Calculated properties

CsKPbF6 [P3m1] (-2% biaxial strain in the (0001) plane) was studied in DD-RSH-CAM, where its calculated band gap equals 9.2 eV.
Within r²SCAN+U, Ra2La2Mn4O11 [Cmmm] is found to have a volume of 13 Å³ per atom.